formula	symmetry	case	lab value	theory	remark	result
Rb2Sn2O3	R-3m	-	-	r²SCAN	-	electron effective mass 0.47 electron masses
Cu2GaAlTe4	I-4	gap: HSE06, wavelength: 1550, thickness: 500	-	r²SCAN with independent particles and HSE06's gap	-	spread of the onset of absorption between polarisations 0.06 eV; absorption coefficient at 1550 nm 0.00 per μm; limiting solar efficiency of a film 500 nm thick 21.8 %; electronic permittivity by independent particles 8.80
Sc4Hg2C3	P-3m1	no spin	-	r²SCAN	-	density 6.90 g/cm³; cohesive energy 4.93 eV/atom; states at Fermi level 0.428 per eV per atom
Hg3SeS2	Cc	-	-	r²SCAN+rVV10	-	formation energy -0.21 eV per atom
Dy2Pd2Cd	P4/mbm	-	-	r²SCAN	-	rms displacement along one axis at 298 K (Dy) 0.097 Å; rms displacement along one axis at 298 K (Pd) 0.107 Å; rms displacement along one axis at 298 K (Cd) 0.115 Å
Ca5Nb4O15	P-3m1	-	-	r²SCAN	-	mean Bader basin volume (Ca) 12.7 Å³; mean Bader basin volume (Nb) 8.8 Å³; mean Bader basin volume (O) 13.7 Å³
TiGeO4	Cmmm	interstitial titanium, at the allowed chemical potentials that minimize its formation energy	-	r²SCAN with HSE06 band edges	further charges may be stable	formation energy with Fermi level at valence band top (charge +4) -6.68 eV
SrMn6O12	C2/m	-	-	r²SCAN+U	-	energy above hull 0.0 meV/atom; density 4.89 g/cm³
HoAgSn	P63mc	electrons	-	r²SCAN+SOC	The undoped crystal's own electrons and holes change the coefficient by 10 μV/K or more up to 10²¹ per cm³ at 300 K, up to 10²¹ at 600 K and up to 10²¹ at 900 K, and the second set's often at heavier doping and lower temperature too. Those values hang on the overlap, and on giving electrons and holes the same relaxation time. r2SCAN can close a real gap. In the DFT code and without spin-orbit coupling, HSE06 gives these bands no gap	Seebeck coefficient at 600 K (doping 1e+18 per cm³) -25 μV/K; Seebeck coefficient at 600 K (doping 1e+19 per cm³) -25 μV/K; Seebeck coefficient at 600 K (doping 1e+20 per cm³) -25 μV/K; Seebeck coefficient at 600 K (doping 1e+21 per cm³) -26 μV/K
ScNbSnC	P-6m2	-	-	r²SCAN	-	electrons per atom (filled shells, Sn 5p) 2.8; band centre from the Fermi level (filled shells, Sn 5p) -3.36 eV; electrons per atom (filled shells, C 2p) 3.3; band centre from the Fermi level (filled shells, C 2p) -3.71 eV
O'-form diphosphorus pentoxide	-	interstitial oxygen, at the allowed chemical potentials that minimize its formation energy	-	r²SCAN+rVV10 with HSE06 band edges	-	formation energy with Fermi level in mid gap 2.50 eV
alpha-Al2O3	R-3c	Cl on O's site next to a vacancy of O	-	HSE	shallow levels aren't counted	highest stable charge 3 e
C21H14BrClN2	P-1	missing bromine atom, μi fixed by the host's decomposition phases	-	r²SCAN+rVV10 with HSE06 band edges	further charges may be stable	formation energy with Fermi level in mid gap 1.17 eV
CaAu4Al4	P4_2/nmc	-	-	r²SCAN	-	states at Fermi level with spin-orbit coupling 0.32 per eV per atom
CdIn4As4S	R3m	at 600 K	-	r²SCAN+rVV10	-	lattice thermal conductivity within one 100 nm grain (a) 3.3 W/(m K); lattice thermal conductivity within one 100 nm grain (b) 3.3 W/(m K); lattice thermal conductivity within one 100 nm grain (c) 2.3 W/(m K)
wurtzite-stannite copper cadmium tin sulfide	-	-	Cu2CdSnS4 (stannite, I-42m): density = 4.778 g/cm³ (300 K, X-ray)	r²SCAN	-	shear modulus 25.4 GPa; Young's modulus 68.2 GPa; Poisson ratio 0.34; density 4.76 g/cm³; hydrostatic bulk modulus 70.8 GPa; universal anisotropy index 0.30
Sc2Ga3	Fdd2	-	-	r²SCAN	-	resistivity times mean free path along worst axis 28.6 ×10⁻¹⁶ Ω m²
TiWNi6	P-6m2	-	-	r²SCAN	-	bulk modulus 242 GPa
KAuI2Br	I4/mmm	-	-	r²SCAN+rVV10	-	energy above hull 54 meV/atom; cohesive energy 2.59 eV/atom; density 5.16 g/cm³; formation energy with spin-orbit coupling -0.751 eV/atom
K2TeI6 (potassium hexaiodotellurate)	R-3	-	-	PET-MAD-S 1.6+D3(BJ) (machine-learned potential)	-	formation energy -1.12 eV per atom
MgSn2O5	Cmcm	-	-	r²SCAN	-	bulk over shear modulus 2.28; longitudinal sound speed 6.65 km/s; transverse sound speed 3.50 km/s; mean sound speed 3.91 km/s; Debye temperature 495 K; minimum lattice thermal conductivity 1.4 W/(m K)
Hf4Pd15In	P4/mmm	-	-	r²SCAN	-	formation energy -0.83 eV per atom
EuHg2In	Fm-3m	-	-	r²SCAN	-	states at the Fermi level per eV per atom of its element (Eu 5d) 0.46; states at the Fermi level per eV per atom of its element (Eu 4f) 0.41; states at the Fermi level per eV per atom of its element (Hg 5d) 0.014; states at the Fermi level per eV per atom of its element (In 5s) 0.11; states at the Fermi level per eV per atom of its element (In 5p) 0.44
Bi2(SeO4)(TeO3)2	C2/c	-	-	r²SCAN	-	bulk over shear modulus 1.69; longitudinal sound speed 3.16 km/s; transverse sound speed 1.82 km/s; mean sound speed 2.02 km/s; Debye temperature 241 K; minimum lattice thermal conductivity 0.61 W/(m K)
ScMg3Zn4	P4/mmm	-	-	r²SCAN	-	formation energy -0.19 eV per atom
Ge2Si	I4_1/amd	under biaxial strain of +2% in the (110) plane, other dimensions fixed	-	HSE	-	calculated smallest direct gap 1.086 eV
Ta3Mo	C2/m	(100) slab, d_slab = 9.2 Å	-	EAM (force field)	-	surface energy 2.08 J/m²
NaAc4Co3O12	Im-3	-	-	r²SCAN+U	-	interband ε2 (0.5 eV) 7.3; interband ε2 (0.75 eV) 7.4; interband ε2 (1 eV) 7.9; interband ε2 (1.25 eV) 5.2; interband ε2 (1.5 eV) 2.8; interband ε2 (2 eV) 2.0
SrCa8Bi6	R-3	-	-	r²SCAN+rVV10	-	calculated least direct gap slope with log volume -0.34 eV; hydrostatic bulk modulus 29.2 GPa
MgSi	Cmcm	-	-	r²SCAN	-	mean interband ε2 from 800 to 2500 nm 8.2
hexagonal NbN (10-11)/columbite MgNb2O6 (100) stack	-	-	-	r²SCAN+rVV10 with HSE06 band edges	this method failed a lab check: a barrier's change between two metals on one substrate	electron barrier 1.05 eV; hole barrier 4.13 eV
Hf5Mn4Zn	P4/mmm	-	-	r²SCAN	-	elastic constant (C11) 229 GPa; elastic constant (C12) 60.3 GPa; elastic constant (C13) 86.3 GPa; elastic constant (C33) 138 GPa; elastic constant (C44) 60.5 GPa; elastic constant (C66) 47.7 GPa